Simulation summary

Compound, Symmetry, Theory, Unit cell volume (20 atoms) [Å³], Volume per atom [Å³]
In₄AlP₄Bi, Imm2, GFN1-xTB (tight binding), 554.6, 27.73